First-principles data

Cs3 H8 Hg2 Na1 (P-3m1)
functional: DFT (r2SCAN)
CBM effective mass: 0.47 m₀

C1 N4 V1 W4 (P3m1), F_{N} defect (site 4 of 4), 1 out of 16
functional: r2SCAN+SOC
N(E) within ~0.4 eV of EF: 0.347 states/eV per atom

(001)-oriented As4 Ga2 Ge1 Hg1 surface (I-4)
functional: DFT (r2SCAN)
E_surf: 0.67 J/m^2

Li1 Lu1 Ni1 Pb1 (F-43m), (001) in-plane biaxial strain of +1%
functional: MS-B86bl
energy difference ΔE with respect to the unstrained lattice: 1.281 meV atom⁻¹
average in-plane stress (tensile positive): 1.602 GPa

Se5 Si1 Y5 (C2/m)
functional: r2SCAN+rVV10
elastic stiffness C11: 126 GPa
elastic stiffness C12: 22.2 GPa
elastic stiffness C13: 38.3 GPa
elastic stiffness C22: 180 GPa
elastic stiffness C23: 22.4 GPa
elastic stiffness C33: 135 GPa

ScCoNi2Ga4 (R-3m)
functional: DFT (r2SCAN)
Ni-site field-gradient asymmetry parameter: 0.00
Ni quadrupolar coupling constant CQ (absolute value): 2.23 MHz
maximum nickel nuclear quadrupole resonance (NQR) frequency: 1.12 MHz

Ca4 Mn3 O12 Sb1 (P-1)
functional: r2SCAN+U
remark: metallic, and in good metals electrons carry most of the heat
Pugh's ratio B/G: 1.98
longitudinal sound velocity: 7.81 km/s
transverse sound velocity: 4.29 km/s
average speed of sound: 4.78 km/s
Debye temp.: 640 K
amorphous limit of the lattice thermal conductivity: 1.8 W m⁻¹ K⁻¹

Ag3 As1 O4 (P-43n)
functional: HSE06+SOC
Seebeck coefficient at zero doping and 900 K with 1/τ(E) ∝ DOS(E): -670 μV/K

Ba1 O3 Sr2 (P-3m1), V_{Sr} defect
functional: r2SCAN with HSE06 band edges
remark: further charges may be stable
zero-phonon energy for electron capture at a centre of charge -1: 2.88 eV
reorganization energy for electron capture by the q = -1 defect: 0.92 eV
⟨ħω⟩ (e⁻ capture, initial q = -1): 37 meV
lower limit of the Huang-Rhys parameter for electron capture at q = -1: 25.0
classical nonradiative multiphonon (NMP) barrier for electron capture in charge state -1: 1.04 eV
luminescence band maximum for radiative capture of an electron by the defect with charge -1: 1.96 eV

Al2 Pd8 Se1 (C2/m)
functional: DFT (r2SCAN)
distance between the nearest palladium and aluminum atoms: 2.43 angstrom
distance between the nearest palladium and selenium atoms: 2.52 angstrom

Ce1 Na3 Pr2 S6 (C2/m)
functional: hybrid DFT (HSE06)
remark: 4f levels left out
calculated Eg (direct): 2.74 eV

(10-10)-oriented At3 Cs1 K2 surface (P-3m1), 18.1 Å thick film
functional: DFT-PBEsol
E_vac − E_CBM: 2.24 eV